Simulation summary

zinc-blende GeSi by r²SCAN -> volume of the conventional unit cell 170.6 Å³, number of formula units Z 4
Al1 Na1 Se2 (space group R-3m) by PBEsol -> volume of the conventional unit cell (hexagonal axes) 249.9 Å³, number of atoms in the cell 12
Zr3Mn (space group P4/mmm) by PET-OMat-S (machine-learned potential) -> volume of the conventional unit cell (Z = 1) 78.29 Å³
C1 Cu1 Sc1 (space group F-43m) by r²SCAN -> volume of the conventional unit cell 148.2 Å³, number of atoms in the cell 12
S3 Se1 Ti1 Zr1 (space group Pm) by MACE-MPA-0+D3(BJ) (machine-learned potential) -> volume of the conventional unit cell 127.9 Å³, number of formula units Z 1, volume per atom 21.32 Å³
Au1 Fe2 Ta3 (space group P4/mmm) by PBEsol -> volume of the conventional unit cell (6 atoms) 89.12 Å³
Sm2Mo2C3 (space group C2/m) by r2SCAN+rVV10 -> volume of the conventional unit cell (Z = 2) 216.6 Å³
Al1 Au1 Hf1 (space group F-43m) by WC -> volume of the conventional unit cell (12 atoms) 242.0 Å³
MgGa2SiN4 (space group Pmm2) by r²SCAN -> volume of the conventional unit cell 88.60 Å³, number of atoms in the cell 8
Zr6Al2O (space group Fm-3m) by r²SCAN -> volume of the conventional unit cell (36 atoms) 692.3 Å³, volume per atom 19.23 Å³
Nb1 Si1 Te1 (space group P4/nmm) by vdW-DF3-opt2 -> volume of the conventional unit cell 124.9 Å³, number of formula units Z 2
Hf3 S4 Se2 (space group P3m1) by vdW-DF-cx -> volume of the conventional unit cell (9 atoms) 203.6 Å³